Computed values

* RbK2LiH4 [No. 63]: DFT (r2SCAN) average electron effective mass 0.74 m_0
* P4O6S [No. 14]: r2SCAN+rVV10 average electron effective mass 2.10 m_0
* Na3LiZr2Se6 [No. 12]: DFT (r2SCAN) average electron effective mass 0.74 m_0
* Tl2Hg3S4 [No. 15]: r2SCAN+rVV10 average electron effective mass 0.36 m_0